r²SCAN run on La2ZnO4 (Pnma, no. 62) finished: separation between the STH level and the top of the valence band = 1.39 eV, stabilisation energy of the self-trapped hole relative to the delocalised hole = 0.57 eV
r²SCAN run on Mg3TeO6 (R-3) finished: separation between the STH level and the top of the valence band = 2.20 eV, stabilisation energy of the self-trapped hole relative to the delocalised hole = 0.80 eV